Computed values

LaSbO4 (P21/c), (11-2) surface
functional: r²SCAN+rVV10
surface energy γ: 0.99 J/m2

CsDyCdTe3 (Cmcm), (010) surface, ending in half a plane of Cs over 2 Te
functional: r²SCAN+rVV10
surface energy γ: 0.29 J/m2